{"compound": "NdBr2Cl", "space_group": "Pm, #6", "method": "G₀W₀@r²SCAN", "remark": "4f levels left out", "calculated Eg^dir (G0W0, no excitonic effects) [eV]": 5.90}